Compound & Functional & Remark & Result & expt. \\
\hline
Fm-3m TaN(100) on C2/m HgCdO2(010) & r2SCAN+rVV10 & this method failed a lab check: work of separation & work of separation W$_{sep}$ 3.27 J/m2 & - \\
CdSiAs$_2$(101)/MgO(100) & r2SCAN+rVV10 & - & work of separation W$_{sep}$ 0.28 J/m2; minimum interfacial distance 2.45 angstrom; interfacial dipole shift 0.71 eV & - \\
ScPdSb(110)/MgF$_2$(110) & r2SCAN+rVV10 & - & work of separation W$_{sep}$ 1.27 J/m2; minimum interfacial distance 2.05 angstrom; interfacial dipole shift -0.08 eV & - \\
Pm-3m HoHg(110) on P-6m2 WC(10-10) & r2SCAN+rVV10 & - & work of separation W$_{sep}$ 3.18 J/m2; minimum interfacial distance 2.45 angstrom; ΔΦ (film relative to the substrate) -1.64 eV & - \\
TiW(100) [bcc (100)]/cubic GeTe(100) & r2SCAN+rVV10 & this method failed a lab check: work of separation & work of separation W$_{sep}$ 3.30 J/m2 & - \\
P2/c GdTaO4(001) on P-1 HfZrO4(001) [baddeleyite (001)] & r2SCAN+rVV10 & - & work of separation W$_{sep}$ 2.80 J/m2; minimum interfacial distance 2.19 angstrom; interfacial dipole shift -0.19 eV & - \\
TiSi$_2$(111) (Fddd)/Pd$_4$Se(110) & r2SCAN+rVV10 & - & work of separation W$_{sep}$ 4.07 J/m2; minimum interfacial distance 2.33 angstrom; ΔΦ (film relative to the substrate) -0.107 eV & - \\
hexagonal NbN(10-10)/rhombohedral GeTe(11-20) & r2SCAN+rVV10 & this method failed a lab check: work of separation & work of separation W$_{sep}$ 0.70 J/m2 & - \\
Fm-3m Pd(100) on P-3m1 Ti2O(01-11) & r2SCAN+rVV10 & - & work of separation W$_{sep}$ 4.32 J/m2; minimum interfacial distance 2.34 angstrom; ΔΦ (film relative to the substrate) 1.55 eV & - \\
TiO$_2$(001) (anatase structure) covered by Au(111) & r2SCAN+rVV10 & this method failed a lab check: a work of adhesion's change between two substrates & work of separation W$_{sep}$ 0.68 J/m2; work of adhesion (limited to the metal's work of cohesion) 0.68 J/m2; contact angle 116 degrees & Au on TiO2: work of adhesion 0.71 J/m² ((110) face, solid metal particles, ultrahigh vacuum, HRSEM particle shape) \\
Pm-3m ThRh3(100) on P-3m1 Nd2O2Se(01-11) & r2SCAN+rVV10 & this method failed a lab check: work of separation & work of separation W$_{sep}$ 1.83 J/m2 & - \\
F-43m AlP(110) on R-3 BaSnF6(11-20) & r2SCAN+rVV10 & - & work of separation W$_{sep}$ 0.872 J/m2; minimum interfacial distance 1.70 angstrom; interfacial dipole shift 0.975 eV & - \\
P63/mmc MoS2(0001) on I4/mcm SrS2(112) & r2SCAN+rVV10 & - & work of separation W$_{sep}$ 0.43 J/m2; minimum interfacial distance 2.97 angstrom; interfacial dipole shift 0.75 eV & - \\
SiC(110) (F-43m)/Y$_2$O$_3$(110) & r2SCAN+rVV10 & - & work of separation W$_{sep}$ 1.85 J/m2; minimum interfacial distance 1.68 angstrom; interfacial dipole shift 3.08 eV & - \\
Cmcm Al2TiO5(010) on Cmcm MgTi2O5(001) & r2SCAN+rVV10 & - & work of separation W$_{sep}$ 1.41 J/m2; minimum interfacial distance 1.82 angstrom; interfacial dipole shift 2.27 eV & - \\
tetragonal MoO$_2$(100)/TaTe$_4$(100) & r2SCAN+rVV10 & - & work of separation W$_{sep}$ 0.34 J/m2; minimum interfacial distance 2.87 angstrom; ΔΦ (film relative to the substrate) 1.40 eV & - \\
In(001)/YNi$_2$(100), fit 4 & r2SCAN+rVV10 & - & work of separation W$_{sep}$ 2.57 J/m2; minimum interfacial distance 2.54 angstrom; ΔΦ (film relative to the substrate) 0.0694 eV & - \\
CaF$_2$(110) (fluorite structure) covered by Sr(111) & r2SCAN+rVV10 & this method failed a lab check: a work of adhesion's change between two substrates & work of separation W$_{sep}$ 0.63 J/m2; work of adhesion (limited to the metal's work of cohesion) 0.63 J/m2; contact angle 62 degrees & - \\
NdZn(110)/ZnO(11-20) & r2SCAN+rVV10 & this method failed a lab check: work of separation & work of separation W$_{sep}$ 2.36 J/m2 & - \\
Ga$_4$GeO$_8$(001)/FeSe$_2$(101) & r2SCAN+rVV10 & - & work of separation W$_{sep}$ 0.666 J/m2; minimum interfacial distance 2.10 angstrom; interfacial dipole shift 1.17 eV & - \\
LaMg$_3$(110)/InSe(0001) (P-6m2), fit 2 & r2SCAN+rVV10 & this method failed a lab check: work of separation & work of separation W$_{sep}$ 1.24 J/m2 & - \\
W(110) on Ta3N5(011) (pseudobrookite structure) & r2SCAN+rVV10 & this method failed its lab check & work of separation W$_{sep}$ 2.58 J/m2; work of adhesion (limited to the metal's work of cohesion) 2.58 J/m2; contact angle 110 degrees & - \\
I4/mcm Zr2Si(101) on Pnma Cr3C2(001) & r2SCAN+rVV10 & - & work of separation W$_{sep}$ 4.02 J/m2; minimum interfacial distance 2.27 angstrom; ΔΦ (film relative to the substrate) -1.41 eV & - \\
TiO$_2$(101) (I4$_1$/amd)/GaSb(110) & r2SCAN+rVV10 & - & work of separation W$_{sep}$ 0.27 J/m2; minimum interfacial distance 1.86 angstrom; interfacial dipole shift 1.07 eV & - \\